Simulation summary

* Cu₁₀Si₃ (P-43m, cubic): DFT (r2SCAN) cell volume 611.0 Å³, number of atoms in the cell 52
* NiFe2 (C2/m): PET-OMat-S (machine-learned potential) (remark: doubtful: it relaxed to a cell whose proportions differ from the given one's by over 8%) cell volume (6 atoms) 69.02 Å³
* TaWMo2C4 (P3m1): r2SCAN+SOC cell volume 84.95 Å³, number of atoms in the cell 8
* CdMg₄Se₅ (I-4m2, tetragonal): PET-OMat-S (machine-learned potential) cell volume 550.6 Å³, number of atoms in the cell 20